With hybrid DFT (HSE06), we obtain for Ca2Mn3O8 in C2/m a unit cell volume (26 atoms) of 296.9 Å³ and a volume per atom of 11.42 Å³.

Calculations on Zr3O3N2 in Cmc21 with DFT (r2SCAN) yield a unit cell volume (Z = 4) of 456.0 Å³ and a volume per atom of 14.25 Å³.

Calculations on Na2LiSnBr6 in R3 with r2SCAN+rVV10 yield a unit cell volume (hexagonal axes, 30 atoms) of 873.3 Å³ and a volume per atom of 29.11 Å³.

With r2SCAN+rVV10, we obtain for K5As4 in P-1 a unit cell volume of 1234 Å³ and a number of formula units Z of 4.

Calculations on YRhPdIn in F-43m with r2SCAN+D3(BJ)-ATM+SOC yield a unit cell volume of 295.0 Å³, a number of atoms in the cell of 16 and a volume per atom of 18.44 Å³.

With DFT (r2SCAN), we obtain for CaScFe2Si2C in Cm a unit cell volume (14 atoms) of 207.5 Å³.

With DFT (PBE), we obtain for InI in Cmcm a unit cell volume of 313.3 Å³ and a number of formula units Z of 4.

Calculations on GeSi3O8 in C2 with PET-MAD-S 1.6 (machine-learned potential) yield a unit cell volume of 345.3 Å³ and a number of formula units Z of 2.

Calculations on Sn3PtS2Se6 in P2/m with HSE06+D3 yield a unit cell volume (12 atoms) of 294.9 Å³.

With DFT (PBEsol), we obtain for Al2TeSe2 in P1 a unit cell volume of 268.9 Å³, a number of atoms in the cell of 10 and a volume per atom of 26.89 Å³.

With SG4, we obtain for Zr6Ta3Ir2Rh in Cmmm a unit cell volume (24 atoms) of 443.9 Å³.

Calculations on CuBS2 in Pca21 with DFT (r2SCAN) yield a unit cell volume of 450.6 Å³ and a number of formula units Z of 8.

With r2SCAN+rVV10, we obtain for Cs3RhClF5 in P21/m a unit cell volume of 451.4 Å³ and a number of formula units Z of 2.

Calculations on Mg3Zn3S2Te4 in Cm with PET-MAD-S 1.6 (machine-learned potential) yield a unit cell volume (24 atoms) of 656.9 Å³.

With DFT (r2SCAN), we obtain for MnPtSi in Pnma a unit cell volume (Z = 4) of 174.0 Å³.

Calculations on PtCoGeSi in Pm with DFT (PBEsol) yield a unit cell volume of 109.7 Å³ and a number of formula units Z of 2.